Calculated properties

At the r2SCAN+SOC level, Ta3Nb5Pt2 (Amm2) shows a conventional cell volume (20 atoms) of 347.9 Å³. At the PET-OMat-S (machine-learned potential) level, RhCo3 (P-6m2) shows a conventional cell volume of 47.38 Å³ and a number of atoms in the cell of 4.